r²SCAN predicts that YF3 in Cmcm, orthorhombic has a unit cell volume of 191.4 Å³ and a number of atoms in the cell of 16. HSE06 gives WSiO5 in C2/c, monoclinic a cell volume V of 355.0 Å³ and a number of atoms in the cell of 28. PBEsol gives ω-Mo a cell volume (3 atoms) of 46.89 Å³. MACE-MPA-0 (machine-learned potential) gives CsRbIrCl4Br2 in I-4m2, tetragonal a cell volume (Z = 2) of 599.8 Å³. rVV10 predicts that PtPd3Se8 in C2/m, monoclinic has a volume of the conventional unit cell (24 atoms) of 509.4 Å³ and a volume per atom of 21.22 Å³. r2SCAN+rVV10 gives orthorhombic CuGeO3 a unit cell volume of 116.9 Å³ and a number of formula units Z of 2. LDA gives HgZnTe2 in P63mc, hexagonal a cell volume V of 244.1 Å³, a number of atoms in the cell of 8 and a volume per atom of 30.51 Å³. LDA predicts that BaCaAu2Ag2 in P-3m1 has a unit cell volume (6 atoms) of 143.5 Å³. PBEsol predicts that AgCuAuI2Br2 in Ama2, orthorhombic has a cell volume V of 833.5 Å³, a number of formula units Z of 4 and a volume per atom of 29.77 Å³. SevenNet-0 (machine-learned potential) gives SnGe4Si7 in Cm a cell volume V (24 atoms) of 541.4 Å³. RPBE predicts that Sr2TiMnO6 in P4/mmm, tetragonal (remark: not the ground state) has a unit cell volume (10 atoms) of 121.2 Å³. PBE+D3(BJ) gives ZrS2 in Fm-3m a volume of the unit cell of 238.0 Å³, a number of atoms in the cell of 12 and a volume per atom of 19.84 Å³.